ErRh3B2 (P6/mmm, no. 191)
functional: DFT (r2SCAN)
E above hull: 0.0 meV atom⁻¹
electronic density of states at the Fermi level N(E_F): 0.36 per eV per atom
γ_bare: 5.10 mJ/(mol K²)
ρ_calc: 10.65 g/cm³

Th2ZrNbSb2 (Immm, no. 71)
functional: r²SCAN, quasi-harmonic to first order, at constant pressure, with the electrons' part, if any
r2SCAN isobaric heat capacity at room temperature: 149.4 J/(mol K)

Y5HfIr6 (Cmmm)
functional: DFT (r2SCAN)
E above hull: 14 meV atom⁻¹
atomisation energy per atom: 6.69 eV per atom
electronic density of states at the Fermi level N(E_F): 0.34 per eV per atom
γ_bare: 9.7 mJ/(mol K²)
ρ_calc: 12.61 g/cm³
energy of formation including the spin-orbit interaction: -0.860 eV per atom

lithium triniobate (LiNb3O8) (C2/c, no. 15)
functional: DFT (r2SCAN)
molar heat capacity at constant volume at 50 K: 25 J/(mol K)
molar heat capacity at constant volume at 100 K: 85 J/(mol K)
molar heat capacity at constant volume at 200 K: 176 J/(mol K)
molar heat capacity at constant volume at 298 K: 224 J/(mol K)
molar heat capacity at constant volume at 600 K: 275 J/(mol K)
molar heat capacity at constant volume at 1000 K: 290 J/(mol K)

YHfSbO6 (P-31c, no. 163)
functional: DFT (r2SCAN)
molar heat capacity at constant volume at 50 K: 26.1 J/(mol K)
molar heat capacity at constant volume at 100 K: 68.4 J/(mol K)
molar heat capacity at constant volume at 200 K: 133.2 J/(mol K)
molar heat capacity at constant volume at 298 K: 170.1 J/(mol K)
molar heat capacity at constant volume at 600 K: 207.9 J/(mol K)
molar heat capacity at constant volume at 1000 K: 217.8 J/(mol K)

Y5Ti3N8 (R-3m, no. 166), ε_[1-100] = +0.8%, uniaxial
functional: PBEsol+DMFT
electronic specific heat coefficient: 13.87 mJ/(mol K²)

CaYPdCu (Amm2, no. 38)
functional: DFT (r2SCAN)
E above hull: 41 meV atom⁻¹
atomisation energy per atom: 4.04 eV per atom
electronic density of states at the Fermi level N(E_F): 0.62 per eV per atom
γ_bare: 5.80 mJ/(mol K²)
ρ_calc: 5.48 g/cm³

Pd2AgSn (P4/mmm, no. 123)
functional: PBEsol+DMFT
remark: doubtful: differences from other cells or methods may come from unequal k-meshes, smearings or other settings
electronic specific heat coefficient: 4.464 mJ/(mol K²)

ScIrCo4 (F-43m, no. 216)
functional: PBEsol+DMFT
electronic specific heat coefficient: 107.58 mJ/(mol K²)

silver sulfide (Ag2S) (Cmcm, no. 63)
functional: r²SCAN+rVV10, harmonic, at constant volume
constant-volume heat capacity at 298 K (r2SCAN, harmonic approximation): 71.4 J/(mol K)
measured: Ag2S (α, orthorhombic, P21/c): heat capacity 76.51 J/(mol K) (298 K)

Gd2Sc2Si2C (I4/mmm, no. 139)
functional: DFT (r2SCAN)
E above hull: 0.0 meV atom⁻¹
atomisation energy per atom: 5.56 eV per atom
electronic density of states at the Fermi level N(E_F): 0.08 per eV per atom
γ_bare: 1.26 mJ/(mol K²)
ρ_calc: 5.36 g/cm³

Ta4W3Rh (Pmmm, no. 47)
functional: DFT (r2SCAN)
E above hull: 20 meV atom⁻¹
atomisation energy per atom: 7.86 eV per atom
electronic density of states at the Fermi level N(E_F): 0.55 per eV per atom
γ_bare: 10.32 mJ/(mol K²)
ρ_calc: 17.26 g/cm³
energy of formation including the spin-orbit interaction: -0.216 eV per atom